DFT results

r²SCAN gives BaPr2CuO5 (P4/mbm) a unit-cell volume (Z = 2) of 268.6 Å³ and a volume per atom of 14.92 Å³. LDA gives cubic BaVO3 a unit-cell volume of 57.76 Å³, a number of formula units Z of 1 and a volume per atom of 11.55 Å³. SOGGA11 predicts that actinium(III) oxide (P-3m1) has a unit-cell volume of 89.49 Å³ and a number of formula units Z of 1. r²SCAN+rVV10 gives K4AuI3 (Cmmm) a unit-cell volume (Z = 2) of 660.2 Å³. GGA-PBE predicts that Hf2Mo2C3 (R3m) has a unit-cell volume (hexagonal axes, Z = 3) of 268.3 Å³. r²SCAN+rVV10 gives CuInZrSe3 (Cmcm) a unit-cell volume of 546.0 Å³ and a number of atoms in the cell of 24. r²SCAN+D3 gives eta-TiNi3 (P63/mmc) a unit-cell volume of 179.0 Å³ and a number of formula units Z of 4. r²SCAN+rVV10 gives Cs2CaGeBr6 (Fm-3m) a unit-cell volume (Z = 4) of 1401 Å³. r²SCAN gives Y2CoTi2N5 (C2/m) a unit-cell volume (Z = 2) of 251.2 Å³. r²SCAN+rVV10 gives PtSc6Br10 (P-1) a unit-cell volume (17 atoms) of 454.6 Å³. r²SCAN predicts that Sc5Pt2Sb (I4/mcm) has a unit-cell volume of 675.2 Å³ and a number of atoms in the cell of 32. SevenNet-l3i5 (machine-learned potential) predicts that SnSe2 (Fd-3m) has a unit-cell volume of 1366 Å³, a number of formula units Z of 16 and a volume per atom of 28.47 Å³. PET-OMat-S (machine-learned potential) predicts that Sc3CoAg2 (P4/mmm) has a unit-cell volume (Z = 1) of 111.5 Å³. rVV10 predicts that C6Cl2N2S4 (P21/c) has a unit-cell volume of 461.8 Å³ and a number of formula units Z of 2. HSE gives MgSeO3 (Pnma) a unit-cell volume (Z = 4) of 228.0 Å³. r²SCAN+rVV10 gives ZrRuP2 (Cmcm) a unit-cell volume of 250.4 Å³ and a number of atoms in the cell of 16. rVV10 predicts that AlBP2 (Amm2) has a unit-cell volume (Z = 6) of 492.7 Å³. SevenNet-l3i5 (machine-learned potential) gives Cs2TaPAs (Immm) (remark: doubtful: it relaxed to a cell whose proportions differ from the given one's by over 8%) a unit-cell volume (10 atoms) of 412.5 Å³. revPBE+D3 predicts that TmPt2 (Fd-3m) has a unit-cell volume of 427.2 Å³ and a number of atoms in the cell of 24. r²SCAN gives GdTiMoN4 (C2/m) a unit-cell volume of 316.1 Å³, a number of formula units Z of 4 and a volume per atom of 11.29 Å³. GGA-PBEsol gives Nb2Al2CN3 (Cmmm) a unit-cell volume of 158.8 Å³ and a number of formula units Z of 2. r²SCAN predicts that Sr4CaCu2Hg (I4/mcm) has a unit-cell volume of 1063 Å³, a number of formula units Z of 4 and a volume per atom of 33.23 Å³. HSE predicts that Cd3STe2 (Imm2) has a unit-cell volume (12 atoms) of 380.7 Å³. r²SCAN predicts that Li2TlPBr6 (R-3) has a unit-cell volume (hexagonal axes) of 904.1 Å³ and a number of atoms in the cell of 30.